{"compound": "Ba2NbSnO6", "space_group": "P4/mmm", "method": "PBEsol", "unit cell volume (10 atoms) [Å³]": 143.2, "volume per atom [Å³]": 14.32}
{"compound": "fluorite CdF2", "space_group": "Fm-3m", "method": "r2SCAN+rVV10", "volume of the unit cell (Z = 4) [Å³]": 154.4}
{"compound": "Ti3InN", "space_group": "C2/m", "method": "MACE-MPA-0 (machine-learned potential)", "cell volume (Z = 4) [Å³]": 302.0, "volume per atom [Å³]": 15.10}
{"compound": "hexagonal ZnSe", "method": "Stillinger-Weber (force field)", "unit cell volume [Å³]": 91.12, "number of atoms in the cell": 4}
{"compound": "Mg2Cd3S3Se2", "space_group": "Imm2", "method": "HSE06", "unit cell volume [Å³]": 513.2, "number of formula units Z": 2, "volume per atom [Å³]": 25.66}
{"compound": "ZrSnSe4", "space_group": "P-3m1", "method": "r2SCAN+rVV10", "volume of the conventional unit cell (6 atoms) [Å³]": 155.8}
{"compound": "Na3Ca3P2Sb", "space_group": "P-62m", "method": "r2SCAN", "unit cell volume [Å³]": 221.2, "number of atoms in the cell": 9}
{"compound": "NiCu", "space_group": "R-3m", "method": "MACE-MPA-0 (machine-learned potential)", "cell volume V (hexagonal axes) [Å³]": 136.8, "number of formula units Z": 6}
{"compound": "Ba4PbTi5O15", "space_group": "P4/mmm", "method": "PBE", "volume of the conventional unit cell (Z = 1) [Å³]": 322.7}
{"compound": "CuPdTe4", "space_group": "P2/m", "method": "r2SCAN+rVV10", "unit cell volume (Z = 1) [Å³]": 157.8}
{"compound": "InSe", "space_group": "I4/mcm", "method": "PET-OMAD-S (machine-learned potential)", "unit-cell volume [Å³]": 422.7, "number of formula units Z": 8}
{"compound": "LaYCu2O4", "space_group": "P2/m", "method": "PBEsol+U", "unit cell volume (Z = 1) [Å³]": 131.9}
{"compound": "Co3S8", "space_group": "R-3", "method": "r2SCAN", "conventional cell volume (hexagonal axes, 33 atoms) [Å³]": 494.7}
{"compound": "W2MnB4", "space_group": "Immm", "method": "PBEsol", "cell volume V [Å³]": 127.7, "number of atoms in the cell": 14}
{"compound": "Pb2SiN4", "space_group": "Cc", "method": "SevenNet-0 (machine-learned potential)", "conventional cell volume (Z = 4) [Å³]": 396.3}
{"compound": "SrIrSi", "space_group": "P4/nmm", "method": "r2SCAN", "volume of the conventional unit cell [Å³]": 147.7, "number of atoms in the cell": 6}
{"compound": "Ti8ON3", "space_group": "P2/m", "method": "r2SCAN", "unit cell volume (12 atoms) [Å³]": 146.8, "volume per atom [Å³]": 12.23}
{"compound": "CoNi2Be3", "space_group": "P4/mmm", "method": "r2SCAN", "volume of the unit cell (6 atoms) [Å³]": 51.54}
{"compound": "SnS", "space_group": "Imm2", "method": "optB88-vdW", "unit cell volume [Å³]": 102.8, "number of atoms in the cell": 4, "volume per atom [Å³]": 25.70}
{"compound": "Na5Cl4Br", "space_group": "R-3m", "method": "PBEsol", "cell volume (hexagonal axes) [Å³]": 685.9, "number of formula units Z": 3}
{"compound": "LiAgIn2Te4", "space_group": "I-42m", "method": "HSEsol", "unit-cell volume [Å³]": 516.0, "number of formula units Z": 2}
{"compound": "RaSrTe4", "space_group": "I422", "method": "r2SCAN+rVV10", "unit cell volume [Å³]": 458.3, "number of atoms in the cell": 12}
{"compound": "LaYSbSe", "space_group": "P2/m", "method": "r2SCAN", "unit cell volume (8 atoms) [Å³]": 236.1, "volume per atom [Å³]": 29.52}
{"compound": "BaAl2Sb2O7", "space_group": "R32", "method": "r2SCANh", "cell volume V (hexagonal axes, Z = 3) [Å³]": 616.3}
{"compound": "CuInTe2", "space_group": "Pmn21", "method": "r2SCAN", "unit cell volume [Å³]": 243.8, "number of atoms in the cell": 8}
{"compound": "Cu2GeS4", "space_group": "P-3m1", "method": "PBEsol", "unit cell volume [Å³]": 122.9, "number of formula units Z": 1}
{"compound": "MgYPt2", "space_group": "Fm-3m", "method": "SCAN+rVV10", "cell volume V (16 atoms) [Å³]": 289.0}
{"compound": "Ti4AlN3", "space_group": "P63/mmc", "method": "PBEsol", "unit-cell volume (16 atoms) [Å³]": 177.5, "volume per atom [Å³]": 11.10}
{"compound": "GdCo2Ga", "space_group": "Pmma", "method": "r2SCAN", "volume of the unit cell [Å³]": 132.7, "number of atoms in the cell": 8, "volume per atom [Å³]": 16.59}
{"compound": "CaMgF4", "space_group": "Cmcm", "method": "vdW-DF2", "cell volume V [Å³]": 333.0, "number of atoms in the cell": 24, "volume per atom [Å³]": 13.87}
{"compound": "Rb2Na2HfTe4", "space_group": "C222", "method": "MS0", "unit cell volume (18 atoms) [Å³]": 770.5}
{"compound": "GeH3Cl", "space_group": "Cmc21", "method": "PET-OMAD-S+D3(BJ) (machine-learned potential)", "unit cell volume [Å³]": 278.5, "number of atoms in the cell": 20, "volume per atom [Å³]": 13.92}